| formula | space group | theory | calculated band gap Eg [eV] |
|---|---|---|---|
| tetragonal AsCd2Cs2I3 | P-4m2 | hybrid DFT (HSE06) | 2.13 |